r²SCAN with HSE06 band edges gives P_{Ga} in GaAl2P3 (Cc) (in the growth environment that most promotes this defect) a formation energy with Fermi level at valence band top (charge +2) of -0.57 eV, a formation energy with Fermi level at valence band top (charge +1) of 0.61 eV, a formation energy with Fermi level at valence band top (charge 0) of 2.05 eV, a formation energy with Fermi level at valence band top (charge -1) of 4.26 eV and a formation energy with Fermi level at valence band top (charge -2) of 6.87 eV.
r²SCAN+rVV10 with HSE06 band edges gives Te_{i} in sulvanite Cu3NbTe4 (P-43m) (in the growth environment that most promotes this defect) (remark: further charges may be stable) a formation energy with Fermi level at valence band top (charge +1) of 1.80 eV, a formation energy with Fermi level at valence band top (charge 0) of 2.34 eV and a formation energy with Fermi level at valence band top (charge -1) of 3.75 eV.